Calculated properties

Calculations on BaHgS2 (Pmc21) with G0W0 from HSE06 yield a minimum direct G0W0 band gap (HSE06 starting point) of 2.48 eV and a minimum direct gap minus fundamental gap (G0W0 on HSE06) of 0.05 eV.